Crystal & Space group & Case & expt. & Functional & Result \\
\hline
NaFe(SO4)F·2H2O & P21/m & - & - & r2SCAN+U & C$_{11}$ 72.6 GPa; C$_{12}$ 36.9 GPa; C$_{13}$ 30.5 GPa; C$_{22}$ 92.1 GPa; C$_{23}$ 32.9 GPa; C$_{33}$ 69.1 GPa \\
CoCu$_{3}$ & Pm-3m & - & - & EAM (force field) & Hill-averaged shear modulus G$_{H}$ 55.85 GPa; VRH-averaged elastic modulus E 146.5 GPa; C11 167.8 GPa; C12 110.3 GPa; C44 86.95 GPa; Poisson's ratio (Voigt–Reuss–Hill average) 0.311 \\
SrCoOSe & P6$_{3}$mc & - & - & r2SCAN and HSE06 & k²_max (thickness-shear mode) 1.4 %; largest effective e$_{31}$ of a substrate-clamped film 0.17 C m⁻²; max. energy harvesting FoM 0.35 GPa \\
AgScS$_{2}$ & I-42d & - & - & HSE06 & E$_{form}$ -1.28 eV/atom \\
(1 1 -1)-oriented GdY$_{17}$FeGa$_{5}$O$_{36}$ surface & Cm & - & - & r²SCAN & surface energy 1.12 J m-2 \\
BaY$_{2}$Si$_{2}$O$_{7}$F$_{2}$ & P-1 & at 300 kelvin & - & r²SCAN & force from third-order IFCs as % of that from second-order IFCs at classical thermal displacements 14; percent of heat-carrying phonon scattering due to four-phonon processes 7; percentage of lattice thermal conductivity from wave-like tunnelling 13 \\
Ga$_{2}$Al$_{3}$P$_{2}$N$_{3}$ & R3m & - & - & GGA-PBEsol & Debye characteristic temperature from elastic data 546.1 K \\
chalcopyrite cadmium tin arsenide & - & - & band gap 0.26 eV (chalcopyrite) & GW (G0W0@HSE06) & calculated band gap 0.31 eV \\